Simulation summary

crystal & space group & method & DOS at the Fermi level [per eV per atom] \\
\hline
orthorhombic Ta3RuN & #63 & DFT-r2SCAN & 0.57 \\
tetragonal MoCr2Pd9 & #123 & DFT-r2SCAN & 0.99 \\
LaAl4 & Imma & DFT-r2SCAN & 0.30 \\
D019 WIr3 & - & DFT-r2SCAN & 0.50 \\